Simulation summary

Tb2Os3Si5 in P4/mnc by r²SCAN => mean atoms-in-molecules (AIM) charge on Tb 1.57 e, mean atoms-in-molecules (AIM) charge on Os -1.48 e, mean atoms-in-molecules (AIM) charge on Si 0.26 e
Sr2MgAu2 in C2/m by r²SCAN => mean atoms-in-molecules (AIM) charge on Sr 1.31 e, mean atoms-in-molecules (AIM) charge on Mg 1.33 e, mean atoms-in-molecules (AIM) charge on Au -1.98 e
Ti4HgGaN2 in P-6m2 by r²SCAN => mean atoms-in-molecules (AIM) charge on Ti 1.48 e, mean atoms-in-molecules (AIM) charge on Hg -1.03 e, mean atoms-in-molecules (AIM) charge on Ga -1.01 e, mean atoms-in-molecules (AIM) charge on N -1.93 e
Tl2CaO4 in Cmcm by r²SCAN => mean atoms-in-molecules (AIM) charge on Tl 1.54 e, mean atoms-in-molecules (AIM) charge on Ca 1.61 e, mean atoms-in-molecules (AIM) charge on O -1.17 e
CsBaNpO4 in I4mm by r2SCAN+U => mean atoms-in-molecules (AIM) charge on Cs 0.82 e, mean atoms-in-molecules (AIM) charge on Ba 1.59 e, mean atoms-in-molecules (AIM) charge on Np 2.62 e, mean atoms-in-molecules (AIM) charge on O -1.26 e
DyCo(CN)6·4H2O in Cmcm by r2SCAN+rVV10 => mean atoms-in-molecules (AIM) charge on Dy 2.32 e, mean atoms-in-molecules (AIM) charge on Co 1.01 e, mean atoms-in-molecules (AIM) charge on C 0.92 e, mean atoms-in-molecules (AIM) charge on O -1.25 e, mean atoms-in-molecules (AIM) charge on N -1.49 e, mean atoms-in-molecules (AIM) charge on H 0.63 e
SnVTe4 in C2/m by r2SCAN+rVV10 => mean atoms-in-molecules (AIM) charge on Sn 0.80 e, mean atoms-in-molecules (AIM) charge on V 1.16 e, mean atoms-in-molecules (AIM) charge on Te -0.49 e
CH5SeSBr3 in P1 by r2SCAN+rVV10 => mean atoms-in-molecules (AIM) charge on C -0.15 e, mean atoms-in-molecules (AIM) charge on H 0.12 e, mean atoms-in-molecules (AIM) charge on Se 0.36 e, mean atoms-in-molecules (AIM) charge on S 0.24 e, mean atoms-in-molecules (AIM) charge on Br -0.35 e
CuMg14FeO16 in P4/mmm by r2SCAN+U => mean atoms-in-molecules (AIM) charge on Cu 0.98 e, mean atoms-in-molecules (AIM) charge on Mg 1.74 e, mean atoms-in-molecules (AIM) charge on Fe 1.58 e, mean atoms-in-molecules (AIM) charge on O -1.69 e
TlScSnTe3 in P21/m by r2SCAN+rVV10 => mean atoms-in-molecules (AIM) charge on Tl 0.51 e, mean atoms-in-molecules (AIM) charge on Sc 1.69 e, mean atoms-in-molecules (AIM) charge on Sn 0.51 e, mean atoms-in-molecules (AIM) charge on Te -0.90 e
C8H10Cl3PTi in P-1 by r2SCAN+rVV10 => mean atoms-in-molecules (AIM) charge on Ti 1.93 e, mean atoms-in-molecules (AIM) charge on C -0.23 e, mean atoms-in-molecules (AIM) charge on P 1.20 e, mean atoms-in-molecules (AIM) charge on H 0.04 e, mean atoms-in-molecules (AIM) charge on Cl -0.58 e
Fe2IrPd in Pmmm by r²SCAN => mean atoms-in-molecules (AIM) charge on Fe 0.72 e, mean atoms-in-molecules (AIM) charge on Ir -0.87 e, mean atoms-in-molecules (AIM) charge on Pd -0.57 e
Sc3Zn4Al2 in C2/m by r²SCAN => mean atoms-in-molecules (AIM) charge on Sc 1.45 e, mean atoms-in-molecules (AIM) charge on Zn -1.16 e, mean atoms-in-molecules (AIM) charge on Al 0.13 e
MgGe2Te3 in Immm by r2SCAN+rVV10 => mean atoms-in-molecules (AIM) charge on Mg 1.62 e, mean atoms-in-molecules (AIM) charge on Ge 0.47 e, mean atoms-in-molecules (AIM) charge on Te -0.85 e
Zr4CoNiBi2 in Pm by r²SCAN => mean atoms-in-molecules (AIM) charge on Zr 1.38 e, mean atoms-in-molecules (AIM) charge on Co -1.53 e, mean atoms-in-molecules (AIM) charge on Ni -1.54 e, mean atoms-in-molecules (AIM) charge on Bi -1.23 e
Hf2Pd2Ge in P4/mbm by r²SCAN => mean atoms-in-molecules (AIM) charge on Hf 1.74 e, mean atoms-in-molecules (AIM) charge on Pd -1.43 e, mean atoms-in-molecules (AIM) charge on Ge -0.61 e